Calculated properties

Sr2Pd4Zn3Ga (P-4m2, #115) was studied in r²SCAN, where its avg. Bader charge (Sr) equals 1.41 e, its avg. Bader charge (Pd) equals -0.86 e, its avg. Bader charge (Zn) equals 0.13 e and its avg. Bader charge (Ga) equals 0.21 e.
Within r²SCAN+U, Ba4Ta3VO12 (Im-3m) is found to have an avg. Bader charge (Ba) of 1.57 e, an avg. Bader charge (Ta) of 2.80 e, an avg. Bader charge (V) of 1.66 e and an avg. Bader charge (O) of -1.36 e.
Within r²SCAN, ScNi2Al4 (Pnma, #62) is found to have an avg. Bader charge (Sc) of 1.47 e, an avg. Bader charge (Ni) of -3.26 e and an avg. Bader charge (Al) of 1.26 e.
LuRu4B4 (I41/acd) was studied in r²SCAN, where its avg. Bader charge (Lu) equals 1.78 e, its avg. Bader charge (Ru) equals -0.21 e and its avg. Bader charge (B) equals -0.24 e.
Within r²SCAN, Ca8MgN4 (I4/m, #87) is found to have an avg. Bader charge (Ca) of 1.31 e, an avg. Bader charge (Mg) of -1.83 e and an avg. Bader charge (N) of -2.10 e.
Within r²SCAN, Sr6Pd5O15 (C2) is found to have an avg. Bader charge (Sr) of 1.64 e, an avg. Bader charge (Pd) of 1.25 e and an avg. Bader charge (O) of -1.07 e.
BaGaAl (C2, #5) was studied in r²SCAN, where its avg. Bader charge (Ba) equals 1.18 e, its avg. Bader charge (Ga) equals -1.27 e and its avg. Bader charge (Al) equals 0.10 e.
Within r²SCAN+U+rVV10, Mn(SO4)2·2H2O (P-1, #2) is found to have an avg. Bader charge (Mn) of 2.10 e, an avg. Bader charge (H) of 0.67 e, an avg. Bader charge (S) of 4.06 e and an avg. Bader charge (O) of -1.29 e.
Ga2ZrCl6 (P21/c) was studied in r²SCAN+rVV10, where its avg. Bader charge (Ga) equals 0.78 e, its avg. Bader charge (Zr) equals 2.43 e and its avg. Bader charge (Cl) equals -0.67 e.
Bi4TeS5 (C2/m, #12) was studied in r²SCAN+rVV10, where its avg. Bader charge (Bi) equals 1.25 e, its avg. Bader charge (Te) equals -0.60 e and its avg. Bader charge (S) equals -0.88 e.
Within r²SCAN, Rb2BaPa2O7 (I4/mmm, #139) is found to have an avg. Bader charge (Rb) of 0.85 e, an avg. Bader charge (Ba) of 1.60 e, an avg. Bader charge (Pa) of 2.91 e and an avg. Bader charge (O) of -1.30 e.
K4RaU3O12 (R-3m) was studied in r²SCAN, where its avg. Bader charge (K) equals 0.87 e, its avg. Bader charge (Ra) equals 1.66 e, its avg. Bader charge (U) equals 2.97 e and its avg. Bader charge (O) equals -1.17 e.
K4Ru2OBr10 (I4/mmm) was studied in r²SCAN+rVV10, where its avg. Bader charge (K) equals 0.86 e, its avg. Bader charge (Ru) equals 1.24 e, its avg. Bader charge (O) equals -0.75 e and its avg. Bader charge (Br) equals -0.52 e.
Within r²SCAN, LaMg2Co (Cmcm, #63) is found to have an avg. Bader charge (La) of 0.96 e, an avg. Bader charge (Mg) of 0.94 e and an avg. Bader charge (Co) of -2.85 e.
SrCuAtO6 (P312) was studied in r²SCAN+U, where its avg. Bader charge (Sr) equals 1.72 e, its avg. Bader charge (Cu) equals 1.46 e, its avg. Bader charge (At) equals 3.30 e and its avg. Bader charge (O) equals -1.08 e.
Ru2HfGa (P4/mmm, #123) was studied in r²SCAN, where its avg. Bader charge (Ru) equals -0.99 e, its avg. Bader charge (Hf) equals 1.61 e and its avg. Bader charge (Ga) equals 0.37 e.
Within r²SCAN, Ca6Cu3N5 (P42mc, #105) is found to have an avg. Bader charge (Ca) of 1.43 e, an avg. Bader charge (Cu) of 0.07 e and an avg. Bader charge (N) of -1.76 e.
Within r²SCAN, V3CS3 (P21/m) is found to have an avg. Bader charge (V) of 1.50 e, an avg. Bader charge (C) of -1.78 e and an avg. Bader charge (S) of -0.91 e.
NiAuSe4 (P2/m, #10) was studied in r²SCAN, where its avg. Bader charge (Ni) equals 0.58 e, its avg. Bader charge (Au) equals 0.16 e and its avg. Bader charge (Se) equals -0.18 e.
Within r²SCAN, Rh2PtGa3 (P-3m1) is found to have an avg. Bader charge (Rh) of -0.59 e, an avg. Bader charge (Pt) of -0.99 e and an avg. Bader charge (Ga) of 0.72 e.
Within r²SCAN+U, NiSnTeO6 (P-31c, #163) is found to have an avg. Bader charge (Ni) of 1.44 e, an avg. Bader charge (Sn) of 2.57 e, an avg. Bader charge (Te) of 3.41 e and an avg. Bader charge (O) of -1.24 e.
Ca3In2Ge4 (C2/m) was studied in r²SCAN, where its avg. Bader charge (Ca) equals 1.38 e, its avg. Bader charge (In) equals 0.10 e and its avg. Bader charge (Ge) equals -1.09 e.
Within r²SCAN+rVV10, Cs2UO2Se2 (C2/m) is found to have an avg. Bader charge (Cs) of 0.83 e, an avg. Bader charge (U) of 2.58 e, an avg. Bader charge (O) of -1.03 e and an avg. Bader charge (Se) of -1.09 e.
Within r²SCAN, Hf2MnPd9 (P4/mmm, #123) is found to have an avg. Bader charge (Hf) of 1.85 e, an avg. Bader charge (Mn) of 0.93 e and an avg. Bader charge (Pd) of -0.51 e.
W12SiB6 (Im-3) was studied in r²SCAN, where its avg. Bader charge (W) equals 0.51 e, its avg. Bader charge (Si) equals -0.53 e and its avg. Bader charge (B) equals -0.93 e.
Within r²SCAN, Be3WN4 (Pmn21) is found to have an avg. Bader charge (Be) of 1.73 e, an avg. Bader charge (W) of 2.56 e and an avg. Bader charge (N) of -1.94 e.
Within r²SCAN, Hf2Pd (Fd-3m, #227) is found to have an avg. Bader charge (Hf) of 1.10 e and an avg. Bader charge (Pd) of -2.20 e.
Within r²SCAN, ScZr3C2Te2 (P3m1, #156) is found to have an avg. Bader charge (Sc) of 1.63 e, an avg. Bader charge (Zr) of 1.71 e, an avg. Bader charge (C) of -2.22 e and an avg. Bader charge (Te) of -1.16 e.
Within r²SCAN, Ti2Fe2Rh2InAl (P-4m2, #115) is found to have an avg. Bader charge (Ti) of 1.38 e, an avg. Bader charge (Fe) of -0.41 e, an avg. Bader charge (Rh) of -1.82 e, an avg. Bader charge (In) of 0.05 e and an avg. Bader charge (Al) of 1.63 e.
Sc8InAl2 (Immm) was studied in r²SCAN, where its avg. Bader charge (Sc) equals 1.02 e, its avg. Bader charge (In) equals -2.68 e and its avg. Bader charge (Al) equals -2.73 e.
Within r²SCAN+rVV10, CsLiYCl5 (C2/c, #15) is found to have an avg. Bader charge (Cs) of 0.88 e, an avg. Bader charge (Li) of 0.91 e, an avg. Bader charge (Y) of 2.19 e and an avg. Bader charge (Cl) of -0.80 e.
Within r²SCAN, K3LuIr2O9 (P63/mmc, #194) is found to have an avg. Bader charge (K) of 0.87 e, an avg. Bader charge (Lu) of 2.24 e, an avg. Bader charge (Ir) of 2.24 e and an avg. Bader charge (O) of -1.04 e.